| Formula | Symmetry | Case | Method | Result |
|---|---|---|---|---|
| monoclinic MoNiB2 | No. 11 | - | r²SCAN | hull distance 52 meV per atom; E_coh 6.03 eV atom⁻¹; D(EF) 0.25 per eV per atom; γ_band 2.36 mJ/(mol K²); theoretical density 7.98 g/cm³ |
| tetragonal Sr2Y2Sn2O | No. 139 | - | r²SCAN | hull distance 0.0 meV per atom; E_coh 4.60 eV atom⁻¹; D(EF) 0.06 per eV per atom; γ_band 1.05 mJ/(mol K²); theoretical density 5.10 g/cm³; E_form (SOC) -1.579 eV atom⁻¹ |
| monoclinic Rh2Co | No. 12 | +1.5% axial strain along [010] at fixed cross-section | PBEsol+DMFT | coefficient of the T-linear term in the electronic heat capacity 30.27 mJ/(mol K²) |
| hexagonal ScAuSi | No. 189 | - | r²SCAN | hull distance 9 meV per atom; E_coh 4.84 eV atom⁻¹; D(EF) 0.22 per eV per atom; γ_band 1.53 mJ/(mol K²); theoretical density 8.61 g/cm³; E_form (SOC) -0.820 eV atom⁻¹ |